Crystal  Space group  System  Method  Result
Fe4Co7Pt3  P4mm, No. 99  Ag_Fe defect (site 1 of 4), 25% Ag-doped  SCAN+rVV10  electronic DOS in a window of about ±0.4 eV centered on the Fermi energy 0.570 states/eV per atom; degree of spin polarisation around EF -49.45 %; total magnetic moment per cell 23.11 μ_B; largest atomic spin magnetic moment 2.947 μ_B
PdAg2Se  Cmcm, No. 63  -  DFT-PBEsol  electronic DOS in a window of about ±0.4 eV centered on the Fermi energy 0.191 states/eV per atom
La2YSb2  P4/mbm, No. 127  Si_Sb defect, 1 out of 16  DFT-r2SCAN  electronic DOS in a window of about ±0.4 eV centered on the Fermi energy 0.801 states/eV per atom
Mg14InBi  P-6m2, No. 187  neutral In_i defect, 48-atom host supercell  HSEsol  electronic DOS in a window of about ±0.4 eV centered on the Fermi energy 0.369 states/eV per atom
Sr2Au4InSn3  P-4m2  Mg substituting for In, 1 in 4  BEEF-vdW  electronic DOS in a window of about ±0.4 eV centered on the Fermi energy 0.400 states/eV per atom
TaAu  Pm-3m, No. 221  superlattice with 1/1 periodicity  DFT (LDA)  electronic DOS in a window of about ±0.4 eV centered on the Fermi energy 1.178 states/eV per atom
Sc6BiO12  R-3  -  SG4  electronic DOS in a window of about ±0.4 eV centered on the Fermi energy 0.571 states/eV per atom
TiWMo2Si2Ge6  Imm2, No. 44  -  DFT-PBEsol  electronic DOS in a window of about ±0.4 eV centered on the Fermi energy 0.328 states/eV per atom
CaIr2In9  P6/mmm  on the lattice of BaIr2In9  DFT-r2SCAN  electronic DOS in a window of about ±0.4 eV centered on the Fermi energy 0.286 states/eV per atom
BaZnIn6  P4/mmm  neutral In vacancy (next to 3 In and 2 Zn), 32-atom cell  HISS  electronic DOS in a window of about ±0.4 eV centered on the Fermi energy 0.268 states/eV per atom
LaIrAl6  P4/mmm, No. 123  Ge_Al defect (9-fold site), 1 out of 24  r2SCAN+SOC  electronic DOS in a window of about ±0.4 eV centered on the Fermi energy 0.309 states/eV per atom
TiVC  I-42d, No. 122  -  DFT (LDA)  electronic DOS in a window of about ±0.4 eV centered on the Fermi energy 0.552 states/eV per atom
AgMnTiS4  Imma  +1.5% biaxial strain in the (001) plane  DFT-PBEsol  electronic DOS in a window of about ±0.4 eV centered on the Fermi energy 0.492 states/eV per atom; largest atomic spin magnetic moment 3.044 μ_B; ΔE vs. the undeformed cell 1.941 meV atom⁻¹; avg. in-plane stress (+ = tension) 1.132 GPa
GaSb  Pa-3  -  DFT-PBEsol  electronic DOS in a window of about ±0.4 eV centered on the Fermi energy 0.204 states/eV per atom
LaY2Ga6  P-31m, No. 162  neutral La_Y defect, 27-atom host supercell  DFT-r2SCAN  electronic DOS in a window of about ±0.4 eV centered on the Fermi energy 0.412 states/eV per atom
ZrSnPt3Se10  P3m1, No. 156  under biaxial strain of -0.8% in the (0001) plane  rVV10  electronic DOS in a window of about ±0.4 eV centered on the Fermi energy 0.213 states/eV per atom; ΔE vs. the undeformed cell 1.344 meV atom⁻¹; avg. in-plane stress (+ = tension) -1.133 GPa